PET-OMat-S (machine-learned potential) predicts that Ni$_3$SiZn$_3$ [R$\bar{3}$m] has a lowest optical phonon at the zone centre (negative if imaginary) of 63.51 cm⁻¹.